DFT results

* bismuth tungsten oxide Bi₂WO₆ in #41, ε_[010] = -2.25%, uniaxial: r2SCAN lowest zone-centre optic mode frequency (negative when imaginary) -31.04 cm⁻¹, mean high-frequency relative permittivity 5.676, long-wavelength index of refraction (isotropic average) 2.382
* Ta-W-Mo compound TaW₂Mo in #44: r2SCAN Ta 5d orbital occupancy per atom 4.0, occupied Ta 5d band centre relative to E_F -2.51 eV, W 5d orbital occupancy per atom 4.9, occupied W 5d band centre relative to E_F -2.63 eV, Mo 4d orbital occupancy per atom 5.2, occupied Mo 4d band centre relative to E_F -2.62 eV
* MgHg2MnTe4 in P-4m2: TPSS (remark: not the ground state) highest spin moment of any atom 4.333 Bohr magnetons
* ferroelectric orthorhombic HfO₂, complex formed by an yttrium atom occupying a hafnium lattice site and a strontium atom occupying a hafnium lattice site: HSE06 (remark: the host may rearrange around Sr_Hf–Y_Hf(+2); the host may rearrange around Sr_Hf(+2); the host may rearrange around Y_Hf(+1)) pairing energy for Fermi level at the host's own trapped hole's level (positive = bound) 0.12 eV
* titanium niobium germanide TiNb₂Ge₂ in #127: r2SCAN partial DOS of Ti 3d states at E_F per eV and Ti atom 0.54, partial DOS of Nb 4d states at E_F per eV and Nb atom 0.34, partial DOS of Ge 4s states at E_F per eV and Ge atom 0.003, partial DOS of Ge 4p states at E_F per eV and Ge atom 0.043
* amorphous Ti44Sc31Ta25 oxide: r2SCAN (remark: a learned potential made the glass) static relative permittivity 24.472
* Ba-Ni-Al compound BaNi₆Al₁₂ in #166: r2SCAN DOS at E_F 0.24 per eV per atom
* rubidium zinc arsenide RbZnAs in #187: HSE06 theoretical bandgap 0.92 eV
* francium europium molybdenum oxide FrEuMo₂O₈ in #164: r2SCAN+U electron density-of-states effective mass 6.1 m0, effective density of states at the conduction band edge at 300 K 3.8e+20 cm^-3, separation between the lowest conduction band and the next one of the same spin 3.32 eV, separation between E_c↑ and E_c↓ 3.44 eV, hole effective mass m_p* 23 m0, hole DOS mass m_dh 12 m0
* cesium sulfide Cs₂S₂ in #71, electrons: r2SCAN with spin–orbit coupling Seebeck coefficient S at T = 600 K and doping concentration 1e+18 cm⁻³ -600 uV/K, Seebeck coefficient S at T = 600 K and doping concentration 1e+19 cm⁻³ -403 uV/K, Seebeck coefficient S at T = 600 K and doping concentration 1e+20 cm⁻³ -213 uV/K, Seebeck coefficient S at T = 600 K and doping concentration 1e+21 cm⁻³ -72 uV/K
* potassium thallium copper bromide KTlCu₂Br₄ in #23: r2SCAN with spin–orbit coupling valence-band spin splitting 0.00 meV, valence-band spin-splitting coefficient α 0.05 eV Å, SOC-induced conduction-band spin splitting 240 meV, conduction-band spin-splitting constant α 1.3 eV Å
* AsTe in #5: r2SCAN+rVV10 mean atomic volume 32.0 Å^3/atom
* Ruddlesden–Popper Nd₂Ti₂O₅S₂: r2SCAN (remark: 4f levels left out) theoretical minimum direct band gap 1.20 eV
* scandium ruthenium antimonide ScRuSb in #189: r2SCAN λ_dip (reflectance) 660 nm, minimum reflectance of the dip 45 %
* magnesium rhenium nitride Mg₄ReN₅ in #79: HSE06 theoretical bandgap 2.19 eV
* AlP0.969N0.031 in F-43m, random alloy: r2SCAN heat of formation -0.75 eV per atom
* Ba-Pd-Bi compound Ba₃Pd₂Bi₄ in #12: r2SCAN+rVV10 electric field gradient (EFG) V_zz at palladium nuclei 6.72 ×10²¹ V/m², η_Q(Pd) 0.10, magnitude of the Pd quadrupole coupling constant 107 MHz, highest nuclear quadrupole resonance frequency of palladium 32.1 MHz
* niobium molybdenum carbide Nb₂Mo₂C₃ in #12: r2SCAN compression modulus 228 GPa
* La-Co-Cu compound La₂CoCu in #123: r2SCAN partial DOS of La 5d states at E_F per eV and La atom 0.86, partial DOS of La 4f states at E_F per eV and La atom 0.12, partial DOS of Co 3d states at E_F per eV and Co atom 0.35, partial DOS of Cu 3d states at E_F per eV and Cu atom 0.12
* Mg-Sc-Pd-Ga compound MgScPd₄Ga₂ in #166: optPBE-vdW theoretical bandgap 0.00 eV
* ordered ZnSe₀.₂₅S₀.₇₅ in #215, (110) facet: r2SCAN+rVV10 surface electron affinity at the semilocal level 3.82 eV, surface ionisation potential from a semi-local functional 6.22 eV
* calcium silver fluoride CaAg₂F₆ in #2: r2SCAN+rVV10 crystal binding energy relative to isolated atoms 3.82 eV per atom, mass density 5.08 g cm⁻³
* silver aluminum chromium selenide AgAlCr₄Se₈ in #216: r2SCAN and HSE06 total (electronic + ionic) dielectric constant 11.2
* hafnium telluride HfTe in #187: r2SCAN+rVV10, from the Fermi surface direction-averaged plasma frequency 0.90 eV
* gadolinium zinc oxide Gd₃ZnO in #221, 155Gd Mössbauer spectrum: r2SCAN isomer shift δ at the Gd site referred to a source embedded in SmPd₃ 0.34 mm/s, Gd quadrupole coupling constant -5.05 mm/s, electric field gradient (EFG) V_zz at gadolinium nuclei -11.5 ×10²¹ V/m²
* Nb-Mo-Co compound NbMoCo in #8, at 2.5 gigapascals: PBEsol mean atomic volume 14.2 Å^3/atom
* Ta-Pd compound TaPd₂ in #71: r2SCAN axial strain ε_a (%) at a volume strain of 1% 0.50, percent change in lattice parameter b per 1% change in volume 0.13, percentage change in lattice constant c for a volume change of 1% 0.37
* C₁₈H₅₄B₂P₂Si₄ in #2: r2SCAN+rVV10 modulus of rigidity 5.3 GPa, modulus of elasticity 13.3 GPa, Poisson's ratio 0.26, mass density 1.11 g cm⁻³, bulk modulus under hydrostatic loading 8.7 GPa, universal anisotropy 2.0
* silver zinc nickel fluoride AgZnNiF₆ in #15, (011) facet, terminated by F over 2 F: r2SCAN+U site-projected magnetic moment of the outermost Ni atoms 1.65 Bohr magnetons, site-projected magnetic moment of the outermost Ag atoms 0.53 Bohr magnetons
* CrZrSe4 in P3m1, double counting: fixed, kelvin: 600: r2SCAN+DMFT at 600 K with a fixed double counting share of the density of states projected onto magnetic ions at the poorer gap edge in dynamical mean-field theory (0 if there is no gap or a wide band sets it) 0.00 %
* C8H7KO2S in P21/c, O vacancy, site 4e at 0.1 0.06 0.66: r2SCAN+rVV10 with HSE06 band edges zero-phonon energy for electron capture at a centre of charge +1 2.62 eV, reorganisation energy λ for electron capture by a centre of charge +1 0.96 eV, luminescence peak if a centre of charge +1 captures an electron radiatively 1.66 eV, FWHM at 300 K of the luminescence from electron capture by a centre of charge +1 0.60 eV
* Ba₄Ta₂O₉(0001) (P6₃/m) grown on GaN(111)A (F4̄3m): r2SCAN+rVV10 ideal work of separation 1.34 J m-2, shortest interfacial contact distance 2.06 Å, interfacial dipole -3.54 eV